| Crystal | Symmetry | Functional | Mean distance from the Ga site to its 3 nearest neighbours [Å] |
|---|---|---|---|
| monoclinic AsBiGa₂Ge₂Sr₄ | Pm, No. 6 | PBEsol | 2.532 |